Calculated properties

[r2SCAN+D4] LuAgOTe (P4bm): unit cell volume (16 atoms) = 313.1 Å³, volume per atom = 19.57 Å³
[r²SCAN] CdInPSe (R3m): unit cell volume (hexagonal axes) = 326.0 Å³, number of formula units Z = 3, volume per atom = 27.17 Å³
[rev-vdW-DF2] GaBNSb (R3m): unit cell volume (hexagonal axes, 12 atoms) = 184.7 Å³, volume per atom = 15.39 Å³
[SevenNet-l3i5 (machine-learned potential)] La2AuCu (Pmn21): unit cell volume (Z = 2) = 212.4 Å³
[PET-OMAD-S (machine-learned potential)] HfTaC2 (P4/mmm): unit cell volume = 46.00 Å³, number of atoms in the cell = 4, volume per atom = 11.50 Å³
[GFN1-xTB (tight binding)] ZrSi4C5 (R3m): unit cell volume (hexagonal axes, 30 atoms) = 370.8 Å³
[r²SCAN] CaPt2O6 (P-31m): unit cell volume (Z = 1) = 116.2 Å³, volume per atom = 12.91 Å³
[r2SCAN+U] ZnCr2O4 (P1): unit cell volume = 435.1 Å³, number of atoms in the cell = 42
[PBE] BaTaO2N (Pmc21): unit cell volume = 144.9 Å³, number of atoms in the cell = 10
[r²SCAN] FePSe (P21/c): unit cell volume = 173.3 Å³, number of atoms in the cell = 12, volume per atom = 14.44 Å³
[r²SCAN] CsLiAgF6 (P-31c): unit cell volume = 317.4 Å³, number of formula units Z = 2
[r²SCAN] Pd4PtSn10 (R-3m): unit cell volume (hexagonal axes) = 1020 Å³, number of atoms in the cell = 45
[r²SCAN] Mn2Ta2O9 (P1): unit cell volume (Z = 1) = 142.7 Å³
[EAM (force field)] Co3Al (P-6m2) (remark: doubtful: it relaxed to a cell whose proportions differ from the given one's by over 8%): unit cell volume (4 atoms) = 49.08 Å³
[PBEsol] Ti2FeCu (P4/mmm): unit cell volume (4 atoms) = 52.79 Å³
[r²SCAN] BaO (P63mc): unit cell volume = 208.3 Å³, number of atoms in the cell = 8